Calculated properties

In3Al3N2Sb4 [P3m1] by PET-MAD-S 1.6 (machine-learned potential) => minimum optical phonon frequency ω_min at the Γ point (imaginary modes negative) -129.9 cm-1
RbLu(SO4)2 [P2/c] by hybrid DFT (HSE06) => computed min. direct gap 7.99 eV
Mo12Ga2AlSi [Pmmm] by DFT (r2SCAN) => mean atoms-in-molecules (AIM) charge on Mo 0.00 e, mean atoms-in-molecules (AIM) charge on Ga -0.29 e, mean atoms-in-molecules (AIM) charge on Al 1.16 e, mean atoms-in-molecules (AIM) charge on Si -0.64 e
BaAl2Se2S2 [Cccm] by r2SCAN+rVV10 (remark: without LO-TO splitting) => highest optical phonon frequency at Γ 485 cm-1
SrGa2As2 [P2/m], As monovacancy (V_As), Wyckoff position 2n (0.24, 0.5, 0.02) by r2SCAN with HSE06 band edges => (−1/−3) thermodynamic transition level above the valence band edge 0.76 eV, (−1/−3) thermodynamic transition level below the conduction band edge 0.07 eV
Pt3Bi2S2 [I213] by r2SCAN + SOC (remark: The undoped crystal's own electrons and holes change the coefficient by 10 μV/K or more up to 10²¹ per cm³ at 300 K, up to 10²¹ at 600 K and up to 10²¹ at 900 K, and the second set's often at heavier doping and lower temperature too. Those values, of which some even have their sign reversed, hang on the overlap, and on giving electrons and holes the same relaxation time. r2SCAN can close a real gap) => Seebeck coefficient at zero doping and 300 K with 1/τ(E) ∝ DOS(E) 16 uV/K, Seebeck coefficient at zero doping and 600 K with 1/τ(E) ∝ DOS(E) 11 uV/K, Seebeck coefficient at zero doping and 900 K with 1/τ(E) ∝ DOS(E) 1 uV/K
Al2SiTe [I-42d] by DFT (r2SCAN) (remark: signs depend on the cell's orientation) => second-harmonic generation coefficient d14 -60.3 pm/V
In3AlO6 [R-3], Si on Al's site, site 3a at 0 0 0 by hybrid DFT (HSE06) (remark: further charges may be stable) => (+1/0) thermodynamic transition level above the valence band edge 3.31 eV, (+1/0) thermodynamic transition level below the conduction band edge 0.03 eV
CdIn2SiAsP3 [Cm] by DFT-PBEsol (remark: doubtful) => εs 15
Na3Ca3P2Sb [P-62m] by mBEEF => hole eff. mass (directional harmonic avg.) 0.473 m₀
Cu2CdGeS2Te2 [Fmm2], under uniaxial strain of -0.75% in the [001] direction by SOGGA => strain energy 0.178 meV per atom, axial stress under uniaxial loading (tensile positive) -0.322 GPa
AuSbS2 [Pm] by HSE06+D3 => minimum optical phonon frequency ω_min at the Γ point (imaginary modes negative) 63.35 cm-1